Within DFT (r2SCAN), actinium manganese oxide (AcMn2O6) in P-31m, #162 is found to have a ⟨μ_spin(Mn)⟩ including induced moments of 2.49 μ_B.

Within DFT (r2SCAN), strontium magnesium iridium oxide (Sr2MgIrO6) in Fm-3m, #225 is found to have a ⟨μ_spin(Ir)⟩ including induced moments of 2.74 μ_B.

barium niobium fluoride (BaNbF6) in P-1, #2 was studied in DFT (r2SCAN), where its ⟨μ_spin(Nb)⟩ including induced moments equals 1 μ_B.

Within DFT (r2SCAN), neodymium nickel oxide (Nd2NiO4) in I4/mmm, #139 is found to have a ⟨μ_spin(Ni)⟩ including induced moments of 1.8 μ_B.

Within DFT (r2SCAN), the Ti-Au-In compound TiAu4In in Pmmm, #47 is found to have a ⟨μ_spin(Ti)⟩ including induced moments of 0.84 μ_B.

Within DFT (r2SCAN), nickel titanium telluride (NiTi2Te4) in C2/m, #12 is found to have a ⟨μ_spin(Ni)⟩ including induced moments of 0.73 μ_B and a ⟨μ_spin(Ti)⟩ including induced moments of 0.40 μ_B.

the Ni-Ir compound NiIr4 in R-3m, #166 was studied in DFT (r2SCAN), where its ⟨μ_spin(Ni)⟩ including induced moments equals 0.84 μ_B.

potassium manganese hafnium telluride (K2MnHf2Te6) in C2/m, #12 was studied in r2SCAN+rVV10, where its ⟨μ_spin(Mn)⟩ including induced moments equals 5 μ_B.